Compound & Symmetry & Case & Theory & Thermoelectric power at 900 K and a carrier density of 1e+18 cm⁻³ [μV K⁻¹] & Thermoelectric power at 900 K and a carrier density of 1e+19 cm⁻³ [μV K⁻¹] & Thermoelectric power at 900 K and a carrier density of 1e+20 cm⁻³ [μV K⁻¹] \\
\hline
CsSrF3 & Pm-3m & electrons & r2SCAN + SOC & -539 & -343 & -160 \\